crystal; symmetry; case; functional; result
TiV₂C₃; No. 71; -; r²SCAN; "density 5.54 g/cm³; cohesive energy 6.83 eV/atom; states at Fermi level 0.411 per eV per atom"
NaReH₂Cl₈; No. 2; -; r2SCAN+rVV10; largest spin moment within a sphere 1.20 μB
PtCrSbO6; P42nm; -; r2SCAN+U; "mean phonon frequency (Pt) 210 cm-1; mean phonon frequency (Cr) 321 cm-1; mean phonon frequency (Sb) 240 cm-1; mean phonon frequency (O) 502 cm-1"
Mg0.938Zn0.062O; Fm-3m; random alloy; r²SCAN; volume 9.3 Å³/atom